Simulation summary

* ordered MgSe₀.₅S₀.₅ in R3̄m, Se vacancy: r²SCAN with HSE06 band edges (remark: further charges may be stable) unpaired electrons (charge +2) 0.00, unpaired electrons (charge +1) 1, unpaired electrons (charge 0) 0.00
* Ca₆K₂Si₄O₁₅ in P2/c, Al replacing Si, Wyckoff position 4g (0.22, 0.21, 0.24): r²SCAN with HSE06 band edges unpaired electrons (charge 0) 1, unpaired electrons (charge -1) 0.00
* 4H-SnS₂ in P6₃mc, Sn vacancy: r²SCAN+rVV10 with HSE06 band edges unpaired electrons (charge +4) 0.00, unpaired electrons (charge +2) 0.00, unpaired electrons (charge +1) 1, unpaired electrons (charge 0) 0.00, unpaired electrons (charge -2) 0.00
* AlIrFeTi in F4̄3m, Ti vacancy: r²SCAN with HSE06 band edges unpaired electrons (charge -2) 2, unpaired electrons (charge -4) 0.00
* Ca₄SiN₄ in P2₁/c, antisite Si on the N sublattice, on the 4e position, fractional coordinates 0.4, 0.53, 0.6: r²SCAN with HSE06 band edges (remark: further charges may be stable) unpaired electrons (charge +2) 1, unpaired electrons (charge +1) 0.00, unpaired electrons (charge 0) 1, unpaired electrons (charge -1) 0.00
* Zn3Te2Se in Cc, Se on Zn's site, site 4a at 0.03 0.42 0.02: r²SCAN+rVV10 with HSE06 band edges (remark: further charges may be stable) unpaired electrons (charge +2) 0.00, unpaired electrons (charge +1) 1, unpaired electrons (charge 0) 0.00, unpaired electrons (charge -2) 0.00
* Cu2CdGeTe2Se2 in C2, V on Cu's site: r²SCAN+rVV10 with HSE06 band edges (remark: further charges may be stable) unpaired electrons (charge +2) 2, unpaired electrons (charge +1) 3
* C₂₀H₁₄O₂ in P1̄, S replacing O: r²SCAN+rVV10 with HSE06 band edges unpaired electrons (charge +1) 1, unpaired electrons (charge 0) 0.00
* SnBiSbO₆ in P3̄1c, Sn vacancy: r²SCAN with HSE06 band edges (remark: further charges may be stable) unpaired electrons (charge +1) 1, unpaired electrons (charge -1) 1, unpaired electrons (charge -2) 0.00, unpaired electrons (charge -3) 1, unpaired electrons (charge -4) 0.00
* Ga₂Ba₄O₇ in P2₁/c, Cl replacing O, on the 4e position, fractional coordinates 0.01, 0.66, 0.18: r²SCAN with HSE06 band edges unpaired electrons (charge +1) 0.00, unpaired electrons (charge 0) 1, unpaired electrons (charge -1) 0.00
* NbAlSr₂O₆ in Fm3̄m, Sr vacancy: r²SCAN with HSE06 band edges (remark: further charges may be stable) unpaired electrons (charge +2) 0.00, unpaired electrons (charge -1) 1, unpaired electrons (charge -2) 0.00
* GeSi₂O₆ in C2/c, Cl replacing O, Wyckoff site 8f, x = 0.11, y = 0.12, z = 0.55: r²SCAN with HSE06 band edges unpaired electrons (charge +1) 0.00, unpaired electrons (charge 0) 1, unpaired electrons (charge -1) 0.00
* Bi₂WO₁₀Te₂ in C2/c, Bi vacancy: r²SCAN+rVV10 with HSE06 band edges (remark: further charges may be stable) unpaired electrons (charge +2) 1, unpaired electrons (charge +1) 0.00, unpaired electrons (charge -1) 0.00, unpaired electrons (charge -3) 0.00
* CuY₃GeS₇ in P6₃, Mn replacing Cu: r²SCAN with HSE06 band edges (remark: further charges may be stable) unpaired electrons (charge +3) 3, unpaired electrons (charge +2) 4, unpaired electrons (charge +1) 5, unpaired electrons (charge -3) 5
* Bi6HfO8(PO4)2 in C2, interstitial O: r²SCAN with HSE06 band edges unpaired electrons (charge +2) 0.00, unpaired electrons (charge +1) 1, unpaired electrons (charge 0) 0.00, unpaired electrons (charge -1) 1, unpaired electrons (charge -2) 0.00
* MgS₂O₇ in P1̄, Li replacing Mg, 1a (0, 0, 0): r²SCAN with HSE06 band edges (remark: further charges may be stable) unpaired electrons (charge 0) 1, unpaired electrons (charge -1) 0.00
* Na₃BP₂ in P2₁/c, antisite B on the P sublattice, on the 4e position, fractional coordinates 0.45, 0.06, 0.73: r²SCAN with HSE06 band edges unpaired electrons (charge +1) 1, unpaired electrons (charge 0) 2, unpaired electrons (charge -1) 1, unpaired electrons (charge -2) 0.00
* MoMgSr₂O₆ in I4/m, antisite Mg on the Sr sublattice: r²SCAN with HSE06 band edges unpaired electrons (charge +3) 1, unpaired electrons (charge +2) 0.00, unpaired electrons (charge 0) 0.00
* ordered Hf₀.₅Zr₀.₅O₂ in Cmmm, Zr self-interstitial: r²SCAN with HSE06 band edges (remark: further charges may be stable) unpaired electrons (charge +4) 0.00, unpaired electrons (charge +3) 1, unpaired electrons (charge +2) 0.00, unpaired electrons (charge 0) 0.00, unpaired electrons (charge -1) 1, unpaired electrons (charge -2) 0.00
* alpha-Si3N4 in P31c, interstitial B: r²SCAN with HSE06 band edges (remark: further charges may be stable) unpaired electrons (charge -3) 0.00
* beta-TaON, Ni replacing Ta: r²SCAN with HSE06 band edges (remark: further charges may be stable) unpaired electrons (charge +3) 0.00, unpaired electrons (charge +2) 1, unpaired electrons (charge +1) 2, unpaired electrons (charge -2) 3, unpaired electrons (charge -3) 2
* Nb₂Ba₄O₉ in P6₃/m, Cl replacing O, 12i site at (0.11, 0.36, 0.61): r²SCAN with HSE06 band edges unpaired electrons (charge +1) 0.00, unpaired electrons (charge 0) 1, unpaired electrons (charge -1) 0.00
* Ag₂La₂O₂TeSe in P4mm, Zr replacing La, Wyckoff position 1b at (0.5, 0.5, 0.6): r²SCAN with HSE06 band edges unpaired electrons (charge +1) 0.00, unpaired electrons (charge 0) 1